DFT results

* Y3Ag2Au in P4/mmm, (103) surface, ending in Y3Ag2Au over Y3Ag2Au: r²SCAN outer atoms move out from slab middle (Y) 0.01 Å, outer atoms move out from slab middle (Au) -0.36 Å
* Ni$_6$Ho$_3$Si$_2$ in Im-3m, #229: r²SCAN plasma frequency 1.36 eV, rms Fermi velocity 2.20 ×10⁵ m/s, resistivity times mean free path 63.9 ×10⁻¹⁶ Ω m²